BaLa7Mg5Nb3O24 (space group Cm) by r2SCAN → energy above hull 19 meV/atom, cohesive energy 6.51 eV/atom, density 6.18 g/cm³
Tl2Zn2CrSe4 (space group C2/m) by r2SCAN+rVV10 → energy above hull 55 meV/atom, cohesive energy 3.15 eV/atom, density 6.89 g/cm³, formation energy with spin-orbit coupling -0.600 eV/atom
Lu3Ga5O12 (space group Ia-3d) by r2SCAN → energy above hull 0.0 meV/atom, cohesive energy 5.85 eV/atom, density 7.85 g/cm³
CuScSnTeSe2 (space group Cmcm) by r2SCAN → energy above hull 110 meV/atom, cohesive energy 3.94 eV/atom, density 5.90 g/cm³, formation energy with spin-orbit coupling -0.848 eV/atom
LiSr3AuO6 (space group R-3c) by r2SCAN → energy above hull 0.0 meV/atom, cohesive energy 4.59 eV/atom, density 6.19 g/cm³, formation energy with spin-orbit coupling -2.121 eV/atom
C14H14CdO8 (space group P-1) by r2SCAN+rVV10 → energy above hull 173 meV/atom, cohesive energy 4.96 eV/atom, density 2.07 g/cm³
KLiSe (space group P4/nmm) by r2SCAN → energy above hull 0.0 meV/atom, cohesive energy 3.06 eV/atom, density 2.84 g/cm³
Rb2WClF6 (space group P1) by r2SCAN+U → energy above hull 43 meV/atom, density 3.77 g/cm³
RaSbO2At (space group Cmcm) by r2SCAN+rVV10 → energy above hull 0.0 meV/atom, density 7.36 g/cm³, formation energy with spin-orbit coupling -1.908 eV/atom
Rb2SnSb2Se6 (space group P-3) by r2SCAN+rVV10 → energy above hull 6 meV/atom, cohesive energy 3.17 eV/atom, density 4.76 g/cm³, formation energy with spin-orbit coupling -0.715 eV/atom
Tl2SrPaBr8 (space group P2/m) by r2SCAN+rVV10 → energy above hull 86 meV/atom, cohesive energy 3.69 eV/atom, density 4.94 g/cm³, formation energy with spin-orbit coupling -1.541 eV/atom
KBe3NiF9 (space group P-6c2) by r2SCAN+U → energy above hull 0.0 meV/atom, density 2.76 g/cm³
Ba2ErCl7 (space group P21/c) by r2SCAN+rVV10 (remark: 4f levels left out) → energy above hull 0.0 meV/atom, density 4.20 g/cm³
Sb2AsS2 (space group C2/m) by r2SCAN+rVV10 → energy above hull 0.0 meV/atom, cohesive energy 3.19 eV/atom, density 5.18 g/cm³, formation energy with spin-orbit coupling -0.217 eV/atom [expt.: density = 5.21 g/cm³ (pääkkönenite, X-ray density)]
Hg2Sb3Br (space group C2/c) by r2SCAN+rVV10 → energy above hull 2 meV/atom, cohesive energy 2.06 eV/atom, density 7.48 g/cm³, formation energy with spin-orbit coupling -0.175 eV/atom
C5H3Ag2N3O5 (space group P21/c) by r2SCAN+rVV10 → energy above hull 451 meV/atom, cohesive energy 4.73 eV/atom, density 3.48 g/cm³
HgCd3Te4 (space group P-43m) by r2SCAN+rVV10 → energy above hull 4 meV/atom, cohesive energy 2.27 eV/atom, density 6.28 g/cm³, formation energy with spin-orbit coupling -0.422 eV/atom
Zn4V2O9 (space group P-3c1) by r2SCAN → energy above hull 62 meV/atom, cohesive energy 4.74 eV/atom, density 5.58 g/cm³
Tl3YPu2Te6 (space group C2/m) by r2SCAN+rVV10 → energy above hull 0.0 meV/atom, cohesive energy 3.93 eV/atom, density 7.72 g/cm³, formation energy with spin-orbit coupling -1.060 eV/atom
BaEr2CoO5 (space group Immm) by r2SCAN+U (remark: 4f levels left out) → energy above hull 17 meV/atom, density 8.35 g/cm³, net moment without 4f moments 0.00 μB per formula unit
Ba3Ge4P6 (space group P21/m) by r2SCAN+rVV10 → energy above hull 13 meV/atom, cohesive energy 4.11 eV/atom, density 4.51 g/cm³
FrAgCu2Se2 (space group C2/m) by r2SCAN+rVV10 → energy above hull 73 meV/atom, density 5.53 g/cm³, formation energy with spin-orbit coupling -0.456 eV/atom
AgZn2GaO4 (space group I-42m) by r2SCAN → energy above hull 79 meV/atom, cohesive energy 3.95 eV/atom, density 6.15 g/cm³
Hf2ZrAu4Sn4 (space group I-42m) by r2SCAN → energy above hull 2 meV/atom, cohesive energy 4.56 eV/atom, density 10.72 g/cm³, formation energy with spin-orbit coupling -0.495 eV/atom